crystal & functional & interface energy [J/m²] \\
\hline
film of ScSi on GaSb(001) & r²SCAN & -0.194 \\
film of TaAl3 on 4H-SiC(000-1) & r²SCAN & 1.68 \\
film of Pb on ZnSe(001) & r²SCAN & 0.33 \\
VPd2 on BP(001) & r²SCAN & 1.27 \\
film of Rh2P on SiGe(001) & r²SCAN & 0.04 \\
Ru2Si on Si(110), with segregated Hf & r²SCAN & -0.69 \\
YAs on ZnO(000-1) & r²SCAN & -1.50 \\
film of Y5Si3 on Si(001), with segregated Au & r²SCAN & 0.03 \\